formula	space group	functional	result
tetragonal FeMg₃₀O₃₂Zn	P4/mmm	r²SCAN+U	effective mass of electrons in the (001) plane 14 m₀; effective electron mass in the c direction 12 m₀
orthorhombic Ba₂CsPaS₅	Immm	r²SCAN+rVV10	electron effective mass along a 2.0 m₀; effective electron mass in the c direction 12 m₀; electron effective mass along the b axis 19 m₀
RbNa2B6O10Br	Pnma	r²SCAN	effective electron mass in the c direction 0.50 m₀; electron effective mass along the b axis 0.54 m₀; electron effective mass along a 0.58 m₀
KBeP	C2/m	r²SCAN	electron effective mass along the b axis 0.45 m₀; me* at 16° from [101] 1.5 m₀; me* at 24° from [101̄] 5.1 m₀
KLaS2	R-3m	r²SCAN+rVV10	effective mass of electrons in the (001) plane 0.69 m₀; effective electron mass in the c direction 0.70 m₀
triclinic C₁₀H₁₄Cl₂N₈O₃	P1̄	r²SCAN+rVV10	me* at 8° from a 1.9 m₀; effective mass of electrons (18° from the normal to the a–c plane) 14 m₀
orthorhombic Ca₃OSi	Imma	r²SCAN	electron effective mass along a 0.14 m₀; effective electron mass in the c direction 0.14 m₀; electron effective mass along the b axis 0.15 m₀
Cs2Sb2B2O7	P-3m1	r²SCAN	effective mass of electrons in the (001) plane 0.49 m₀; effective electron mass in the c direction 3.9 m₀
triclinic C₁₈H₁₄N₄O₂S	P1̄	r²SCAN+rVV10	me* at 2° from b 4.2 m₀
C5H5CuN6O	P21/c	r²SCAN+rVV10	electron effective mass along a 1.1 m₀; electron effective mass along the b axis 8.0 m₀
triclinic La₃O₂₁Ru₃Sr₈	P1	r²SCAN	electron effective mass along the b axis 9.4 m₀
tetragonal La₂O₅Re	I4/m	r²SCAN	effective mass of electrons in the (001) plane 7.2 m₀; effective electron mass in the c direction 2.5 m₀
tetragonal FeGe₂O₄	P4₁22	r²SCAN+U	effective mass of electrons in the (001) plane 0.69 m₀; effective electron mass in the c direction 1.1 m₀
Cs2LiCl3	Cmcm	r²SCAN+rVV10	effective electron mass in the c direction 0.43 m₀; electron effective mass along a 0.45 m₀; electron effective mass along the b axis 0.64 m₀
monoclinic Cr₄O₉P₂	P2₁/c	r²SCAN+U	me* at 14° from [101] 23 m₀
trigonal Mg₂Ni₂O₉Ta₂	P3̄c1	r²SCAN+U	effective mass of electrons in the (001) plane 14 m₀; effective electron mass in the c direction 4.0 m₀